DFT results

compound & space group & functional & remark & result \\
\hline
ZnSrBaP2 & Cmc21 & r2SCAN & signs depend on the cell's orientation & second-harmonic coefficient (d32) -9.90 pm/V; second-harmonic coefficient (d33) -7.02 pm/V; second-harmonic coefficient (d31) 2.19 pm/V \\
KAg2SbS4 & I-42m & r2SCAN & signs depend on the cell's orientation & second-harmonic coefficient (d14) -23.6 pm/V \\
Cu$_{2}$ZnSiSeS$_{3}$ & Cm & r2SCAN & signs depend on the cell's orientation & second-harmonic coefficient (d31) 6.41 pm/V; second-harmonic coefficient (d33) 4.91 pm/V; second-harmonic coefficient (d32) -2.97 pm/V; second-harmonic coefficient (d13) 1.81 pm/V; second-harmonic coefficient (d11) -1.22 pm/V; second-harmonic coefficient (d12) 0.50 pm/V \\
TiRhSn & Cm & r2SCAN & signs depend on the cell's orientation & second-harmonic coefficient (d33) -365 pm/V; second-harmonic coefficient (d11) -125 pm/V; second-harmonic coefficient (d32) -122 pm/V; second-harmonic coefficient (d12) -31.7 pm/V; second-harmonic coefficient (d13) -23.4 pm/V; second-harmonic coefficient (d31) -13.8 pm/V \\